compound & symmetry & functional & result \\
\hline
Ti5NbIr6 & Immm & r2SCAN & mean atomic volume 15.0 Å³ per atom \\
Ag2Zn9Al & P4/mmm & r2SCAN & spectral width of the indefinite-permittivity range 0.00 eV; avg. Im ε_inter for λ from 800 to 2500 nm 71 \\
Cs2LiGdI6 & Fm-3m & r2SCAN+SOC & total spin magnetisation (μ₀M_spin) 0.19 T \\
Pt4NiCuGa2 & P4/mmm & PBEsol & density of states N(E) averaged over approximately E_F ± 0.2 eV 0.534 states/eV per atom \\